La8Zn2Al in No. 12 by r²SCAN → hyperbolic bandwidth 0.00 eV, average interband ε₂ between 800 and 2500 nm 56
Pd8Bi4Se in No. 25 by r²SCAN → hyperbolic bandwidth 0.00 eV, average interband ε₂ between 800 and 2500 nm 54